- triclinic Cs2Ag2HfSe3S (space group P1): r2SCAN unit cell volume 284.1 Å³, number of atoms in the cell 9, volume per atom 31.57 Å³
- cubic CaAuBi: PBEsol unit cell volume 321.2 Å³, number of formula units Z 4
- trigonal Ge2SeTe (space group P3m1): PET-OMat-S (machine-learned potential) unit cell volume 313.3 Å³, number of formula units Z 3
- orthorhombic SrTe2O6 (space group Cmcm): MACE-MPA-0 (machine-learned potential) unit cell volume 544.5 Å³, number of formula units Z 4